Calculated properties

formula & space group & theory & result \\
\hline
Au3 Ba1 Ni2 & P6/mmm & PET-OMat-S (machine-learned potential) & cell volume 117.8 Å³; number of formula units Z 1 \\
Cd5S4Se & I-4 & DFT-r2SCAN & cell volume 520.7 Å³; number of atoms in the cell 20; volume per atom 26.04 Å³ \\
CsInCl2 & R-3m & DFT (LDA) & cell volume (hexagonal axes, 12 atoms) 405.8 Å³ \\
Hf3S3Se2Te & P3m1 & r²SCAN+D3(BJ) & cell volume 219.8 Å³; number of atoms in the cell 9 \\